According to MACE-MPA-0 (machine-learned potential), Ti2Ta2Cr in No. 2 has a highest zone-centre vibration of the computed cell of 228.7 cm⁻¹.

According to r2SCAN+D3(BJ), Be2Br3Cl in No. 1 has a highest zone-centre vibration of the computed cell of 631.2 cm⁻¹.

According to rVV10, Pb2TiRuO6 in No. 6 has a highest zone-centre vibration of the computed cell of 629.0 cm⁻¹.